| formula | symmetry | method | remark | result |
|---|---|---|---|---|
| Ni3Sb | Pm-3m | r2SCAN | - | volume of the unit cell (4 atoms) 50.35 Å³ |
| orthorhombic AlB3N4 | #25 | GFN1-xTB (tight binding) | doubtful: it relaxed to a cell whose proportions differ from the given one's by over 8% | volume of the unit cell (8 atoms) 92.14 Å³; volume per atom 11.52 Å³ |
| rhombohedral ZnSiSb2 | #160 | PBE | - | volume of the unit cell (hexagonal axes, 12 atoms) 341.4 Å³ |
| cubic Mg4Ag4Bi3Sb | #215 | PBEsol | - | volume of the unit cell (Z = 1) 286.3 Å³; volume per atom 23.86 Å³ |
| tetragonal MnCrAl6 | #123 | PBEsol | - | volume of the unit cell 111.2 Å³; number of formula units Z 1 |
| MnFe2Ni | I4/mmm | MACE-MPA-0 (machine-learned potential) | - | volume of the unit cell (8 atoms) 91.19 Å³ |
| orthorhombic Ir2NiRhAl8 | #21 | PBE | - | volume of the unit cell (24 atoms) 379.8 Å³ |
| trigonal Cd6S3TeSe2 | #157 | Stillinger-Weber (force field) | - | volume of the unit cell (12 atoms) 326.1 Å³ |
| monoclinic Pb2CdSeTe2 | #12 | HSE06 | - | volume of the unit cell 747.3 Å³; number of atoms in the cell 24 |
| orthorhombic Li3IrO4 | #65 | HSE06 | not the ground state | volume of the unit cell (16 atoms) 143.6 Å³ |
| orthorhombic MnFe5Al6 | #65 | SevenNet-0 (machine-learned potential) | - | volume of the unit cell (24 atoms) 287.6 Å³ |
| orthorhombic tantalum diboride | #65 | rSCAN | - | volume of the unit cell 54.76 Å³; number of formula units Z 2; volume per atom 9.127 Å³ |
| orthorhombic GeSnO4 | #65 | rigid-ion Morse (force field) | - | volume of the unit cell 127.6 Å³; number of formula units Z 2 |
| hexagonal WMoCo6 | #187 | MACE-MPA-0 (machine-learned potential) | - | volume of the unit cell 92.60 Å³; number of formula units Z 1 |
| CuRh3 | Pm-3m | PET-OMAD-S (machine-learned potential) | - | volume of the unit cell (4 atoms) 52.28 Å³ |
| orthorhombic Zn3BeO4 | #31 | r2SCAN+rVV10 | - | volume of the unit cell (16 atoms) 163.8 Å³ |
| KGdCu2F8 | I422 | r2SCAN+U | - | volume of the unit cell 332.9 Å³; number of atoms in the cell 24; volume per atom 13.87 Å³ |
| trigonal MnPdTe2 | #164 | PBEsol | - | volume of the unit cell 83.97 Å³; number of atoms in the cell 4; volume per atom 20.99 Å³ |
| monoclinic Ni5PtB6 | #8 | PBEsol | - | volume of the unit cell (24 atoms) 217.7 Å³ |
| ReRuAlSi2 | Cmcm | r2SCAN | - | volume of the unit cell (20 atoms) 262.2 Å³; volume per atom 13.11 Å³ |
| GeS2 | P3221 | PBE | - | volume of the unit cell 218.3 Å³; number of formula units Z 3; volume per atom 24.26 Å³ |
| tetragonal W6Re8Os | #136 | r2SCAN | - | volume of the unit cell 459.0 Å³; number of atoms in the cell 30 |
| tetragonal LaCrAsO | #129 | r2SCAN | - | volume of the unit cell (8 atoms) 151.2 Å³ |
| hexagonal Ba3Al2Si3 | #189 | r2SCAN | - | volume of the unit cell (8 atoms) 244.6 Å³ |